DFT results

- Mo$_4$O$_{11}$Y$_4$ [Pbam]: r2SCAN+U second-order elastic constant C$_{11}$ 259 GPa, second-order elastic constant C$_{12}$ 79.3 GPa, second-order elastic constant C$_{13}$ 78.0 GPa, second-order elastic constant C$_{22}$ 248 GPa, second-order elastic constant C$_{23}$ 78.3 GPa, second-order elastic constant C$_{33}$ 250 GPa
- BiO$_6$Ru$_2$ [P$\bar{3}$1m], +3% biaxial strain in the (0001) plane: LAK R at 589 nm 19.06 %, real refractive index (589 nm) 2.179, extinction coefficient k at 589 nm 0.814, real refractive index (193 nm) 2.012, extinction coefficient k at 193 nm 1.734
- Au$_2$BiGe$_2$Sb [Pm], +1% uniaxial strain along [001]: PBEsol minimum optical phonon frequency ω$_{min}$ at the Γ point (imaginary modes negative) 40.06 cm⁻¹
- AuBi$_2$CuTe$_6$ [Cm], +0.8% uniaxial strain along [001]: PBEsol mean atomic volume 32.5 Å3/atom
- C$_2$Na$_2$Pt [P$\bar{3}$m1]: r2SCAN mean phonon frequency ⟨ω⟩ for Na atoms 159 cm⁻¹, mean phonon frequency ⟨ω⟩ for Pt atoms 104 cm⁻¹, mean phonon frequency ⟨ω⟩ for C atoms 653 cm⁻¹
- BaBOF3 [P21/c], at 300 K: r2SCAN median phonon mean free path for heat conduction 4.2 nm, median velocity of the phonons responsible for heat conduction 2.2 km s⁻¹, median τ of heat-carrying phonons 2.6 ps
- IrPd2Sn4 [R-3m]: r2SCAN per-atom electron population of the occupied Ir(5d) states 8.2, centroid of the occupied Ir 5d PDOS (E$_F$ = 0) -2.57 eV, per-atom electron population of the occupied Pd(4d) states 9.3, centroid of the occupied Pd 4d PDOS (E$_F$ = 0) -3.63 eV, per-atom electron population of the occupied Sn(5s) states 1.5, centroid of the occupied Sn 5s PDOS (E$_F$ = 0) -7.42 eV
- CaCu5-type Cu$_5$Sr [P6/mmm], (0001) face, top layer SrCu$_2$, then 3 Cu and, on the other side, top layer 3 Cu, then SrCu$_2$: r2SCAN mean surface energy γ 1.26 J m-2, azimuthally averaged mean surface stress (tensile > 0) 1.0 N/m
- Pb$_5$S$_2$Se$_2$Te [C2/m], -2.25% uniaxial strain along [010]: evGW0@r2SCAN theoretical band gap 0.67 eV
- C$_7$Nb$_{10}$ [C2/m]: PBEsol+DMFT at 600 K with a fixed double counting smaller of the magnetic-ion shares of the valence and conduction band edge states in DMFT, taken as 0 when no gap exists or a wide band sets it 0.00 %
- B$_3$BaLiS$_6$ [Cc]: r2SCAN mean on-site force constant Φ$_{ii}$ of Li 35 N/m, mean on-site force constant Φ$_{ii}$ of Ba 62 N/m, mean on-site force constant Φ$_{ii}$ of B 323 N/m, mean on-site force constant Φ$_{ii}$ of S 204 N/m
- CuSb$_3$Sn$_2$ [Cc]: r2SCAN+rVV10 second-order elastic constant C$_{11}$ 89.3 GPa, second-order elastic constant C$_{12}$ 34.6 GPa, second-order elastic constant C$_{13}$ 30.9 GPa, second-order elastic constant C$_{22}$ 89.1 GPa, second-order elastic constant C$_{23}$ 31.5 GPa, second-order elastic constant C$_{33}$ 93.9 GPa
- Ga$_3$Hf$_3$Sb$_3$Zr$_7$ [P$\bar{6}$2m]: r2SCAN Re ε$_r$ at 633 nm wavelength 4.4, imaginary part of the dielectric function at 633 nm 21
- BaLa$_2$O$_4$ [Pnma], Ba monovacancy (VBa), in the growth that favours it most: r2SCAN with HSE06 band edges charge-state +1 formation energy (E$_F$ at the VB maximum) 2.53 eV, charge-state 0 formation energy (E$_F$ at the VB maximum) 2.95 eV, charge-state -2 formation energy (E$_F$ at the VB maximum) 4.63 eV
- CrMo$_4$V$_8$ [C2/m]: WC N(E) within ~0.4 eV of E$_F$ 1.064 states/eV per atom
- AuBa$_2$O$_6$Sc [Fm$\bar{3}$m]: r2SCAN energy above the hull (EAH) 1 meV atom⁻¹, cohesive energy 5.17 eV/atom, calculated density 7.41 g/cm³, SOC-corrected formation energy -2.337 eV/atom
- ordered MgGa$_{1.5}$Al$_{1.5}$ [Pmmm]: r2SCAN ε$_2$ at 0.5 eV excluding the intraband (Drude) term 103, ε$_2$ at 0.75 eV excluding the intraband (Drude) term 58, ε$_2$ at 1 eV excluding the intraband (Drude) term 47, ε$_2$ at 1.25 eV excluding the intraband (Drude) term 53, ε$_2$ at 1.5 eV excluding the intraband (Drude) term 46, ε$_2$ at 2 eV excluding the intraband (Drude) term 30
- As2CaCePd2 [P-3m1]: BEEF-vdW N(E) within ~0.4 eV of E$_F$ 2.422 states/eV per atom
- O$_6$V$_2$Zr [Cm]: r2SCAN+U V–O nearest-neighbor distance 1.76 angstrom, Zr–O nearest-neighbor distance 2.09 angstrom
- AlTe$_8$Ti$_4$ [F$\bar{4}$3m]: r2SCAN+rVV10 total magnetic moment per atom 0.00 Bohr magnetons per atom
- B$_2$FeRhSr [I$\bar{4}$m2]: r2SCAN (remark: doubtful: a missing or small moment may come from starting with too little spin, or none) minimum optical phonon frequency ω$_{min}$ at the Γ point (imaginary modes negative) 99.70 cm⁻¹
- Ge$_3$SiSr$_2$Zn$_4$ [P$\bar{4}$m2]: r2SCAN per-atom electron population of the occupied Si(3p) states 3.4, centroid of the occupied Si 3p PDOS (E$_F$ = 0) -3.17 eV
- RhIrAl2 [P4/mmm], (101) surface: r2SCAN E$_{surf}$ 2.38 J m-2
- Ag$_3$TaTe$_4$ [P$\bar{4}$3m], (1 0 0) face, against: TiO2: HSE06, as a correction to r2SCAN+rVV10 HSE06 depth of the valence band maximum below the vacuum level 4.66 eV, depth of the HSE06 conduction band minimum below the vacuum level 2.76 eV